Ta2Co2GaSb [I-42d] by r2SCAN -> mean on-site force constant Φii of Ta 246 N/m, mean on-site force constant Φii of Co 234 N/m, mean on-site force constant Φii of Ga 154 N/m, mean on-site force constant Φii of Sb 256 N/m
cinnabar (mercury sulfide) [P3221, #154] by r2SCAN+rVV10 -> mean on-site force constant Φii of Hg 119 N/m, mean on-site force constant Φii of S 125 N/m
perovskite gadolinium manganite by r2SCAN+U -> mean on-site force constant Φii of Gd 203 N/m, mean on-site force constant Φii of Mn 321 N/m, mean on-site force constant Φii of O 170 N/m
alpha-strontium aluminate by r2SCAN -> mean on-site force constant Φii of Sr 105 N/m, mean on-site force constant Φii of Al 475 N/m, mean on-site force constant Φii of O 272 N/m
AlMo4S8 [F-43m] by r2SCAN -> mean on-site force constant Φii of Al 194 N/m, mean on-site force constant Φii of Mo 356 N/m, mean on-site force constant Φii of S 194 N/m
LaMg2VN4 [Pmn21] by r2SCAN -> mean on-site force constant Φii of La 183 N/m, mean on-site force constant Φii of Mg 157 N/m, mean on-site force constant Φii of V 585 N/m, mean on-site force constant Φii of N 231 N/m
lanthanum iron phosphide (LaFe2P2) [I4/mmm, #139] by r2SCAN -> mean on-site force constant Φii of La 89 N/m, mean on-site force constant Φii of Fe 176 N/m, mean on-site force constant Φii of P 157 N/m
nickel tin fluoride (NiSnF6) [R-3, #148] by r2SCAN+U -> mean on-site force constant Φii of Ni 229 N/m, mean on-site force constant Φii of Sn 559 N/m, mean on-site force constant Φii of F 145 N/m
sodium hydrogen cyanamide [Pbcm, #57] by r2SCAN -> mean on-site force constant Φii of Na 47 N/m, mean on-site force constant Φii of C 915 N/m, mean on-site force constant Φii of N 580 N/m, mean on-site force constant Φii of H 248 N/m
BaFe2(P2O7)2 [C2/c] by r2SCAN+U -> mean on-site force constant Φii of Ba 76 N/m, mean on-site force constant Φii of Fe 254 N/m, mean on-site force constant Φii of P 1011 N/m, mean on-site force constant Φii of O 362 N/m
In2MoSbO8 [Cmmm, #65] by r2SCAN+U -> mean on-site force constant Φii of In 279 N/m, mean on-site force constant Φii of Mo 466 N/m, mean on-site force constant Φii of Sb 527 N/m, mean on-site force constant Φii of O 225 N/m
samarium ruthenium oxide (Sm3RuO7) [Amm2, #38] by r2SCAN -> mean on-site force constant Φii of Sm 209 N/m, mean on-site force constant Φii of Ru 547 N/m, mean on-site force constant Φii of O 181 N/m
hexagonal barium bromide by r2SCAN+rVV10 -> mean on-site force constant Φii of Ba 62 N/m, mean on-site force constant Φii of Br 45 N/m
tantalum boride (Ta3B4) [Immm, #71] by r2SCAN -> mean on-site force constant Φii of Ta 337 N/m, mean on-site force constant Φii of B 235 N/m
mu-Nb6Co7 by r2SCAN -> mean on-site force constant Φii of Nb 146 N/m, mean on-site force constant Φii of Co 157 N/m
TlBiTe2 [R-3m] by r2SCAN+rVV10 -> mean on-site force constant Φii of Tl 25 N/m, mean on-site force constant Φii of Bi 61 N/m, mean on-site force constant Φii of Te 60 N/m
strontium vanadium oxide (SrVO3) [P-1, #2] by r2SCAN+U -> mean on-site force constant Φii of Sr 97 N/m, mean on-site force constant Φii of V 516 N/m, mean on-site force constant Φii of O 209 N/m
Eu-Tl compound EuTl2 [P63/mmc, #194] by r2SCAN -> mean on-site force constant Φii of Eu 48 N/m, mean on-site force constant Φii of Tl 68 N/m
SrCoAs2O7 [P21/c] by r2SCAN+U -> mean on-site force constant Φii of Sr 98 N/m, mean on-site force constant Φii of Co 176 N/m, mean on-site force constant Φii of As 785 N/m, mean on-site force constant Φii of O 269 N/m
palladium iridium fluoride (PdIrF6) [R-3, #148] by r2SCAN -> mean on-site force constant Φii of Pd 200 N/m, mean on-site force constant Φii of Ir 784 N/m, mean on-site force constant Φii of F 145 N/m
hauerite (manganese disulfide) by r2SCAN -> mean on-site force constant Φii of Mn 75 N/m, mean on-site force constant Φii of S 141 N/m
chromium titanium oxide (CrTi6O12) [P-1, #2] by r2SCAN+U -> mean on-site force constant Φii of Cr 359 N/m, mean on-site force constant Φii of Ti 285 N/m, mean on-site force constant Φii of O 216 N/m
Mg2CdZnO4 [I-42m] by r2SCAN -> mean on-site force constant Φii of Mg 205 N/m, mean on-site force constant Φii of Cd 164 N/m, mean on-site force constant Φii of Zn 173 N/m, mean on-site force constant Φii of O 195 N/m
SrLaCoO4 [I4mm] by r2SCAN+U -> mean on-site force constant Φii of Sr 139 N/m, mean on-site force constant Φii of La 203 N/m, mean on-site force constant Φii of Co 406 N/m, mean on-site force constant Φii of O 164 N/m